DFT results

At the DFT (r2SCAN) level, HfPd5Sb [No. 123] shows an absorption of a small sphere in water (400 to 700 nm) of 11 μm²/μm³ and an absorption of a small sphere in water (700 to 1350 nm) of 3.6 μm²/μm³.
At the DFT (r2SCAN) level, Sr3Ir2Sn4 [No. 12] shows an absorption of a small sphere in water (400 to 700 nm) of 17 μm²/μm³ and an absorption of a small sphere in water (700 to 1350 nm) of 7.0 μm²/μm³.
According to r²SCAN+rVV10, CaAsI [No. 11] has an absorption of a small sphere in water (400 to 700 nm) of 15 μm²/μm³ and an absorption of a small sphere in water (700 to 1350 nm) of 3.5 μm²/μm³.
At the DFT (r2SCAN) level, Mg2NiIrGe2 [No. 72] shows an absorption of a small sphere in water (400 to 700 nm) of 20 μm²/μm³ and an absorption of a small sphere in water (700 to 1350 nm) of 8.4 μm²/μm³.
According to r²SCAN+rVV10, SrLa2SbN [No. 123] has an absorption of a small sphere in water (400 to 700 nm) of 14 μm²/μm³ and an absorption of a small sphere in water (700 to 1350 nm) of 18 μm²/μm³.
At the DFT (r2SCAN) level, MgPd12In3 [No. 123] shows an absorption of a small sphere in water (400 to 700 nm) of 17 μm²/μm³ and an absorption of a small sphere in water (700 to 1350 nm) of 5.2 μm²/μm³.
At the DFT (r2SCAN) level, Sr2IrPtZn6 [No. 225] shows an absorption of a small sphere in water (400 to 700 nm) of 11 μm²/μm³ and an absorption of a small sphere in water (700 to 1350 nm) of 12 μm²/μm³.
At the DFT (r2SCAN) level, Ni2ZnAl2 [No. 127] shows an absorption of a small sphere in water (400 to 700 nm) of 15 μm²/μm³ and an absorption of a small sphere in water (700 to 1350 nm) of 4.8 μm²/μm³.
At the DFT (r2SCAN) level, AcOs2Si2 [No. 139] shows an absorption of a small sphere in water (400 to 700 nm) of 14 μm²/μm³ and an absorption of a small sphere in water (700 to 1350 nm) of 9.0 μm²/μm³.
According to r²SCAN+rVV10, La4P3Cl [No. 65] has an absorption of a small sphere in water (400 to 700 nm) of 11 μm²/μm³ and an absorption of a small sphere in water (700 to 1350 nm) of 20 μm²/μm³.
At the DFT (r2SCAN) level, La2Pt3Zn6 [P-62m] shows an absorption of a small sphere in water (400 to 700 nm) of 20 μm²/μm³ and an absorption of a small sphere in water (700 to 1350 nm) of 4.1 μm²/μm³.
At the DFT (r2SCAN) level, La2Ir4Ga3Sn [No. 115] shows an absorption of a small sphere in water (400 to 700 nm) of 15 μm²/μm³ and an absorption of a small sphere in water (700 to 1350 nm) of 4.9 μm²/μm³.